Computed values

crystal & space group & theory & remark & result \\
\hline
AgAl & P4/mmm & MACE-MPA-0 (machine-learned potential) & - & cell volume (8 atoms) 135.1 Å³ \\
CdIn$_2$Se$_2$S$_2$ & F$\bar{4}$3m & r2SCAN & - & cell volume 1398 Å³; number of formula units Z 8 \\
c-elemental silicon & - & r2SCAN & - & cell volume (8 atoms) 161.0 Å³ \\
In$_2$Al & I4/mcm & SevenNet-l3i5 (machine-learned potential) & doubtful: it relaxed to a cell whose proportions differ from the given one's by over 8% & cell volume 288.4 Å³; number of formula units Z 4; volume per atom 24.03 Å³ \\
RuSi$_2$ & Fm$\bar{3}$m & LDA & - & cell volume 176.1 Å³; number of formula units Z 4; volume per atom 14.67 Å³ \\
CsSc(SeO3)2 & Pnma & LDA & - & cell volume 642.4 Å³; number of formula units Z 4 \\
CsPbBr2Cl & P4/mmm & PET-OMAD-S (machine-learned potential) & - & cell volume 193.8 Å³; number of atoms in the cell 5; volume per atom 38.76 Å³ \\
VFe$_2$P & I4/mmm & r2SCAN & - & cell volume (16 atoms) 173.9 Å³ \\
magnesium ferrite & R$\bar{3}$m & r2SCAN+U & - & cell volume (hexagonal axes) 236.5 Å³; number of formula units Z 3 \\
In$_7$GaAsSb$_7$ & Cm & r2SCAN & - & cell volume (32 atoms) 1072 Å³ \\
full-Heusler Ru$_2$VGe & - & RPBE & - & cell volume 222.6 Å³; number of atoms in the cell 16 \\
InGa2AlSb4 & I-42m & rVV10 & - & cell volume (16 atoms) 512.0 Å³ \\
CoFe3Ni8 & Fmmm & MEAM (force field) & - & cell volume 539.9 Å³; number of atoms in the cell 48; volume per atom 11.25 Å³ \\
WGeSi & Cmcm & LDA & - & cell volume 167.5 Å³; number of formula units Z 4; volume per atom 13.96 Å³ \\
Ni$_2$Mo$_3$O$_8$ & P6$_3$mc & r2SCAN & - & cell volume (26 atoms) 281.6 Å³ \\
TaW4N5 & Amm2 & AM05 & - & cell volume (20 atoms) 201.8 Å³; volume per atom 10.09 Å³ \\
TiRh4ZnCdAl & P4mm & SevenNet-0 (machine-learned potential) & - & cell volume 236.5 Å³; number of atoms in the cell 16 \\
Ca2PbSnO6 & P21/c & r2SCAN+rVV10 & - & cell volume (Z = 2) 257.9 Å³ \\
gallium monoarsenide & P6$_3$/mmc & r2SCAN & - & cell volume (Z = 2) 76.46 Å³ \\
LiSi2N3 & Cmc21 & HSE06 & - & cell volume 231.6 Å³; number of atoms in the cell 24 \\
SrSnAs & P4/nmm & r2SCAN & - & cell volume (6 atoms) 181.7 Å³ \\
Ni$_7$Cu$_2$ & P$\bar{3}$1m & r2SCAN & - & cell volume (Z = 1) 96.21 Å³ \\
Zr$_4$ZnO$_2$ & Cmcm & r2SCAN & - & cell volume (28 atoms) 432.6 Å³ \\
ZrReS2Te2 & P3m1 & r2SCAN+rVV10 & - & cell volume 143.5 Å³; number of atoms in the cell 6 \\